Computed values

- LiCaSi (Immm, No. 71): DFT-r2SCAN unit cell volume 258.4 Å³, number of atoms in the cell 12
- CsNaSnSeS (Pnma, No. 62): r2SCAN+rVV10 volume of the unit cell 630.4 Å³, number of atoms in the cell 20
- SrCrF6 (R-3m, No. 166): mBEEF cell volume (hexagonal axes) 309.7 Å³, number of atoms in the cell 24
- Ba3RaPd2O6 (C2, No. 5): GAM cell volume V 455.7 Å³, number of atoms in the cell 24, volume per atom 18.99 Å³
- CdZn2S2Te (Imm2): DFT-PBEsol unit-cell volume (12 atoms) 283.6 Å³
- Sc2PtAgAl4 (Amm2, No. 38): SevenNet-0 (machine-learned potential) cell volume (Z = 2) 285.8 Å³
- SnSiO4 (P2, No. 3): DFT-PBEsol volume of the conventional unit cell 267.1 Å³, number of formula units Z 3
- Na14Al4O13 (P21/c): DFT-r2SCAN cell volume 825.8 Å³, number of formula units Z 2
- Ba2MgSi (P4/nmm, No. 129): DFT-r2SCAN unit cell volume 296.4 Å³, number of formula units Z 2
- A15 V3Ir (Pm-3n, No. 223): DFT-r2SCAN conventional cell volume (Z = 2) 108.2 Å³
- Rb2KCu2Cl7 (I4/mmm, No. 139): r2SCAN+U+rVV10 conventional cell volume 594.7 Å³, number of formula units Z 2, volume per atom 24.78 Å³
- ScVGe (P4/nmm, No. 129): DFT-r2SCAN volume of the unit cell 102.1 Å³, number of atoms in the cell 6
- spinel CdIn2O4 (Fd-3m, No. 227): DFT (LDA) unit cell volume (Z = 8) 765.4 Å³, volume per atom 13.67 Å³
- Ag2Nb(S2)(P2S6) (Pnma): PBE0 unit-cell volume 2279 Å³, number of formula units Z 8, volume per atom 21.91 Å³
- Mg2Cd2Hg4TeSe7 (I4mm): DFT-PBEsol volume of the unit cell 733.7 Å³, number of atoms in the cell 32
- La5YSc3Al6HfO23N (C2, No. 5): DFT-HSE06 conventional cell volume 2035 Å³, number of formula units Z 4
- Hg4PbSe4Te (Imm2, No. 44): MACE-MPA-0 (machine-learned potential) unit cell volume 684.2 Å³, number of atoms in the cell 20
- Pd2CdH2 (I4/mmm, No. 139): DFT-r2SCAN volume of the unit cell 107.6 Å³, number of atoms in the cell 10
- Ba3Ca (Pm-3m): MACE-MPA-0 (machine-learned potential) volume of the unit cell 231.7 Å³, number of formula units Z 1
- Cr2VBO6 (Pna2_1, No. 33): DFT-r2SCAN unit cell volume (40 atoms) 370.4 Å³
- MgZn2S2Se (Imm2, No. 44): DFT-PBEsol volume of the unit cell 255.9 Å³, number of formula units Z 2
- Ba2BiSbO6 (R-3): PET-MAD-S 1.6 (machine-learned potential) cell volume (hexagonal axes, 30 atoms) 472.2 Å³, volume per atom 15.74 Å³
- Ba6Rh2AsI3 (C2/m): r2SCAN+rVV10 unit cell volume (Z = 2) 921.6 Å³
- Hf3Te (I-4): DFT-PBEsol cell volume 686.0 Å³, number of atoms in the cell 32, volume per atom 21.44 Å³
- Cr2Co3Ge2 (R3m, No. 160): DFT-r2SCAN cell volume (hexagonal axes, 21 atoms) 264.2 Å³
- TaO2F (P4/mmm, No. 123): DFT-r2SCAN unit cell volume 60.70 Å³, number of formula units Z 1, volume per atom 15.17 Å³
- Pd3AuGa4 (R3, No. 146): DFT-r2SCAN cell volume (hexagonal axes) 365.3 Å³, number of atoms in the cell 24
- brookite TiO2 (Pbca, No. 61): DFT-PBEsol volume of the conventional unit cell (24 atoms) 255.9 Å³
- 4H-SnS2: DFT (LDA) unit cell volume (Z = 2) 129.2 Å³
- Na6NP (P-6m2, No. 187): DFT-PBE unit cell volume (Z = 1) 164.4 Å³
- LuInGa2O6 (P31m, No. 157): DFT-r2SCAN unit cell volume 349.2 Å³, number of formula units Z 3, volume per atom 11.64 Å³
- Cu2SnGeP4 (I-4, No. 82): DFT-r2SCAN volume of the conventional unit cell 316.5 Å³, number of atoms in the cell 16